Calculated properties

Compound & Symmetry & Theory & Effective mass of electrons [m_0] \\
\hline
CsSbF4 & C2 & GGA-PBEsol & 1.40 \\
cubic Ca6GeO8 & Fm-3m & r2SCAN meta-GGA & 0.43 \\
RbSeO2Cl & P21/m & r2SCAN meta-GGA & 0.65 \\
tetragonal RbKCa2P2 & P4mm & r2SCAN meta-GGA & 0.31 \\
RbLiBr2 & Immm & r2SCAN meta-GGA & 0.39 \\
rhombohedral LaMoN3 & R3c & r2SCAN meta-GGA & 0.82 \\
hexagonal SrCdOTe & P63mc & vdW-DF2 & 0.15 \\
Li3V2(HPO4)2(PO4)2 & P1 & r²SCAN+U & 8.10 \\